PdSi₂Ti₂ (P4/mbm) by r2SCAN -> V_zz(Ti) 2.38 ×10²¹ V/m², EFG asymmetry (Ti) 1, unsigned quadrupole coupling constant (QCC) of Ti 14.2 MHz, max. NQR freq. (Ti) 2.72 MHz, V_zz(Pd) -4.54 ×10²¹ V/m², EFG asymmetry (Pd) 0.00
Fe₄IrV (C2/m) by r2SCAN -> V_zz(V) 0.17 ×10²¹ V/m², unsigned quadrupole coupling constant (QCC) of V 0.213 MHz, max. NQR freq. (V) 0.045 MHz
Na₃NpS₆Ti₂ (C2/m) by r2SCAN -> V_zz(Ti) 1.52 ×10²¹ V/m², EFG asymmetry (Ti) 0.54, unsigned quadrupole coupling constant (QCC) of Ti 9.06 MHz, max. NQR freq. (Ti) 1.88 MHz
CrCsI₃ (Pbcn) by r2SCAN+U+rVV10 -> V_zz(Cs) 3.19 ×10²¹ V/m², EFG asymmetry (Cs) 0.11, unsigned quadrupole coupling constant (QCC) of Cs 0.265 MHz, max. NQR freq. (Cs) 0.057 MHz, V_zz(Cr) -6.65 ×10²¹ V/m², EFG asymmetry (Cr) 0.39
MgCo2P (Pnma) by r2SCAN -> V_zz(Mg) 0.67 ×10²¹ V/m², EFG asymmetry (Mg) 0.06, unsigned quadrupole coupling constant (QCC) of Mg 3.25 MHz, max. NQR freq. (Mg) 0.973 MHz, V_zz(Co) -6.09 ×10²¹ V/m², EFG asymmetry (Co) 0.46
Br₃F₆K₂ (C2/c) by r2SCAN -> V_zz(K) -1.85 ×10²¹ V/m², EFG asymmetry (K) 0.59, unsigned quadrupole coupling constant (QCC) of K 2.70 MHz, max. NQR freq. (K) 1.43 MHz
Ni₃SiY₂ (P6₃/mmc) by r2SCAN -> V_zz(Y) 1.42 ×10²¹ V/m², EFG asymmetry (Y) 0.00, V_zz(Ni) 1.42 ×10²¹ V/m², EFG asymmetry (Ni) 0.01, unsigned quadrupole coupling constant (QCC) of Ni 5.55 MHz, max. NQR freq. (Ni) 2.78 MHz
AsF₃O₄Sn₃ (R3) by r2SCAN -> V_zz(Sn) -25.1 ×10²¹ V/m², EFG asymmetry (Sn) 0.36, V_zz(As) 0.63 ×10²¹ V/m², EFG asymmetry (As) 0.00, unsigned quadrupole coupling constant (QCC) of As 4.75 MHz, max. NQR freq. (As) 2.38 MHz
Sc4NbZn5 (P4/mmm) by r2SCAN -> V_zz(Nb) 0.92 ×10²¹ V/m², EFG asymmetry (Nb) 0.00, unsigned quadrupole coupling constant (QCC) of Nb 7.15 MHz, max. NQR freq. (Nb) 1.19 MHz
CeCl₆NaPu (P4₂nm) by r2SCAN+U -> V_zz(Na) -0.125 ×10²¹ V/m², EFG asymmetry (Na) 0.53, unsigned quadrupole coupling constant (QCC) of Na 0.316 MHz, max. NQR freq. (Na) 0.165 MHz
SrPdF4 (I4/mcm) by r2SCAN -> V_zz(Sr) 5.12 ×10²¹ V/m², EFG asymmetry (Sr) 0.00, unsigned quadrupole coupling constant (QCC) of Sr 37.8 MHz, max. NQR freq. (Sr) 6.30 MHz, V_zz(F) 13.1 ×10²¹ V/m², EFG asymmetry (F) 0.24
Ca3MgAl8 (R3m) by r2SCAN -> V_zz(Mg) -0.13 ×10²¹ V/m², EFG asymmetry (Mg) 0.00, unsigned quadrupole coupling constant (QCC) of Mg 0.647 MHz, max. NQR freq. (Mg) 0.194 MHz
Cr₂GaV (Ama2) by r2SCAN -> V_zz(V) -1.86 ×10²¹ V/m², EFG asymmetry (V) 0.20, unsigned quadrupole coupling constant (QCC) of V 2.34 MHz, max. NQR freq. (V) 0.500 MHz, V_zz(Ga) 2.06 ×10²¹ V/m², EFG asymmetry (Ga) 0.33
Ba2TaSe2S2 (I4/mmm) by r2SCAN+rVV10 -> V_zz(Ba) 0.11 ×10²¹ V/m², EFG asymmetry (Ba) 0.00, unsigned quadrupole coupling constant (QCC) of Ba 0.620 MHz, max. NQR freq. (Ba) 0.310 MHz, V_zz(Ta) 11.2 ×10²¹ V/m², EFG asymmetry (Ta) 0.00
O₆Pb₂PtSr (P2₁/c) by r2SCAN -> V_zz(Sr) -11.4 ×10²¹ V/m², EFG asymmetry (Sr) 0.42, unsigned quadrupole coupling constant (QCC) of Sr 84.1 MHz, max. NQR freq. (Sr) 13.8 MHz, V_zz(Pb) -7.82 ×10²¹ V/m², EFG asymmetry (Pb) 0.96
C₁₈H₁₇NO₃S (P-1) by r2SCAN+rVV10 -> V_zz(N) -6.92 ×10²¹ V/m², EFG asymmetry (N) 0.58, unsigned quadrupole coupling constant (QCC) of N 3.42 MHz, max. NQR freq. (N) 3.06 MHz, V_zz(S) -23.9 ×10²¹ V/m², EFG asymmetry (S) 0.66